First-principles data

Task: estimate the r2SCANh result for TlFe(CO3)2 (space group R-3, #148).
Answer: unit cell volume (hexagonal axes) 386.4 Å³ and number of atoms in the cell 30

Task: estimate the PET-MAD-S 1.6 (machine-learned potential) result for Ga2O3 (space group Pnma, #62).
Answer: volume of the unit cell 230.1 Å³, number of atoms in the cell 20 and volume per atom 11.50 Å³

Task: estimate the AM05 result for Mn2Al3Si3O11(OH)3 (space group P21/m).
Answer: volume of the unit cell (Z = 2) 456.0 Å³

Task: estimate the r2SCAN result for Ca2Sb2O7 (space group P-1, #2).
Answer: unit cell volume 328.2 Å³ and number of formula units Z 2

Q: What does PBEsol give for Hf3O (space group R-3c)?
A: The conventional cell volume (hexagonal axes) is 402.2 Å³, the number of atoms in the cell is 24 and the volume per atom is 16.76 Å³.

Q: What does vdW-DF3-opt1 give for Cs3LaSc2S6 (space group Cm, #8)?
A: The conventional cell volume is 650.9 Å³ and the number of atoms in the cell is 24.

Task: estimate the LDA result for SnSi3Ge4 (space group P-43m, #215).
Answer: unit-cell volume 176.6 Å³ and number of formula units Z 1

Task: estimate the GFN1-xTB (tight binding) result for GeSi3C4 (space group Cm, #8).
Answer: unit-cell volume 189.0 Å³ and number of formula units Z 2

Q: What does PBE give for C-type Y2O3?
A: The unit cell volume (Z = 16) is 1211 Å³.

Task: estimate the r2SCAN+D3(BJ) result for Mo4Se3Te5 (space group Pm, #6).
Answer: unit cell volume 286.0 Å³, number of formula units Z 1 and volume per atom 23.83 Å³

Q: What does BLYP give for BaCd (space group Pm-3m, #221)?
A: The cell volume is 78.95 Å³ and the number of formula units Z is 1.

Q: What does HISS give for TaW3 (space group Immm)?
A: The cell volume (Z = 2) is 129.4 Å³.